First-principles data

1. ordered Mg2Si0.5Ge0.5 [P4/mmm]: PET-OMat-S (machine-learned potential) unit cell volume 130.2 Å³, number of atoms in the cell 6, volume per atom 21.70 Å³
2. Ga8AlInAs2P8 [C2]: r2SCAN unit cell volume 849.7 Å³, number of formula units Z 2
3. AlIn3NP3 [Cm]: PBEsol unit cell volume 337.2 Å³, number of formula units Z 2
4. K2W3Mo3Se6 [P31m]: r2SCAN+rVV10 unit cell volume 334.5 Å³, number of atoms in the cell 14
5. BaScOsO6 [P312]: r2SCAN unit cell volume 139.5 Å³, number of atoms in the cell 9
6. Zn2WO4 [C2/c]: r2SCAN unit cell volume (28 atoms) 375.9 Å³
7. Ba2SnTiO6 [Amm2]: rigid-ion Morse (force field) (remark: doubtful) unit cell volume (Z = 2) 268.8 Å³, volume per atom 13.44 Å³
8. HfFeGa [P-62m]: r2SCAN unit cell volume 145.1 Å³, number of formula units Z 3
9. TlYTeSe [R3m]: r2SCAN unit cell volume (hexagonal axes, Z = 3) 383.8 Å³
10. La2TiInO6 [R-3]: PBEsol unit cell volume (hexagonal axes) 390.6 Å³, number of atoms in the cell 30
11. Fe3Ga4 [C2/m]: r2SCAN unit cell volume 575.4 Å³, number of formula units Z 6
12. KBaTe4 [I422]: r2SCAN unit cell volume (12 atoms) 467.4 Å³
13. CdZn3Se3Te [R3m]: r2SCAN unit cell volume (hexagonal axes) 610.9 Å³, number of formula units Z 3
14. Y(BF4)3 [P6_3/m]: r2SCAN unit cell volume 382.4 Å³, number of atoms in the cell 32, volume per atom 11.95 Å³
15. Li5Ti10VO20 [I-4]: r2SCAN unit cell volume 691.9 Å³, number of atoms in the cell 72
16. Co2Al2Ga [P-3m1]: PBEsol unit cell volume 67.23 Å³, number of formula units Z 1